{"compound": "CsPa2F11", "space_group": "Ibam", "method": "r2SCAN meta-GGA", "cell volume (56 atoms) [Å³]": 1317}
{"compound": "HfWTi2O8", "space_group": "Cmm2, #35", "method": "DFT (PBE)", "cell volume (24 atoms) [Å³]": 275.6}
{"compound": "La5P4As", "space_group": "Immm, #71", "method": "r2SCAN meta-GGA", "cell volume (20 atoms) [Å³]": 565.4}
{"compound": "Al2SeSCl2", "space_group": "Pm", "method": "PET-OMAD-S+D3(BJ) (machine-learned potential)", "cell volume (6 atoms) [Å³]": 139.3, "volume per atom [Å³]": 23.22}
{"compound": "ScInN2", "space_group": "P4/mmm, #123", "method": "DFT (PBE)", "cell volume [Å³]": 49.36, "number of formula units Z": 1}
{"compound": "CaY10HfON11", "space_group": "P4/mmm, #123", "method": "r²SCAN+rVV10", "cell volume (Z = 1) [Å³]": 340.8}
{"compound": "titanium monosulfide", "space_group": "P63/mmc, #194", "method": "DFT-LDA", "cell volume (4 atoms) [Å³]": 55.74}
{"compound": "CaYAgTe3", "space_group": "Cmcm, #63", "method": "r2SCAN meta-GGA", "cell volume (24 atoms) [Å³]": 717.5, "volume per atom [Å³]": 29.89}
{"compound": "LaCr3Sn", "space_group": "Pmma, #51", "method": "r2SCAN meta-GGA", "cell volume (Z = 8) [Å³]": 823.2, "volume per atom [Å³]": 20.58}
{"compound": "Sr4SnSi2GeO12", "space_group": "P1, #1", "method": "MACE-MPA-0 (machine-learned potential)", "cell volume [Å³]": 313.4, "number of atoms in the cell": 20}
{"compound": "YAgGe", "space_group": "P63mc, #186", "method": "BEEF-vdW", "cell volume [Å³]": 129.8, "number of atoms in the cell": 6, "volume per atom [Å³]": 21.64}
{"compound": "TaAsSe", "space_group": "Immm, #71", "method": "r²SCAN+rVV10", "cell volume [Å³]": 224.3, "number of atoms in the cell": 12}
{"compound": "beryllium sulfide", "space_group": "Fm-3m, #225", "method": "rVV10", "cell volume (8 atoms) [Å³]": 101.8, "volume per atom [Å³]": 12.73}
{"compound": "Mg3SSe2", "space_group": "I-4m2, #119", "method": "PET-OMat-S (machine-learned potential)", "cell volume [Å³]": 307.4, "number of atoms in the cell": 12, "volume per atom [Å³]": 25.62}
{"compound": "Na3Tb2SbTe6", "space_group": "C2/m, #12", "method": "r²SCAN+rVV10", "cell volume (Z = 2) [Å³]": 749.3}
{"compound": "Na2UO4", "space_group": "I4/mmm", "method": "HISS+SOC", "cell volume [Å³]": 215.0, "number of formula units Z": 2}
{"compound": "Na2PbCl6", "space_group": "P21/c", "method": "r²SCAN+rVV10", "cell volume [Å³]": 447.7, "number of formula units Z": 2, "volume per atom [Å³]": 24.87}
{"compound": "Mg2Ir5GeB2", "space_group": "P4/mbm, #127", "method": "r2SCAN meta-GGA", "cell volume (Z = 2) [Å³]": 258.4, "volume per atom [Å³]": 12.92}
{"compound": "MoPt2", "space_group": "Immm, #71", "method": "rev-vdW-DF2", "cell volume (6 atoms) [Å³]": 91.34, "volume per atom [Å³]": 15.22}
{"compound": "CaMg15Nb32O96", "space_group": "C2, #5", "method": "r2SCAN meta-GGA", "cell volume [Å³]": 3295, "number of atoms in the cell": 288, "volume per atom [Å³]": 11.44}
{"compound": "GeTiSn2O8", "space_group": "R3m", "method": "rigid-ion Morse (force field)", "cell volume (hexagonal axes, Z = 3) [Å³]": 912.1, "volume per atom [Å³]": 25.34}
{"compound": "CsCl-type PdAl", "method": "SCAN", "cell volume (Z = 1) [Å³]": 27.85}
{"compound": "hydrogen chloride", "space_group": "R3, #146", "method": "r²SCAN+rVV10", "cell volume (hexagonal axes, 18 atoms) [Å³]": 359.1}
{"compound": "Ba2Sn", "space_group": "Pnma, #62", "method": "PET-OMAD-S (machine-learned potential)", "cell volume [Å³]": 501.5, "number of atoms in the cell": 12}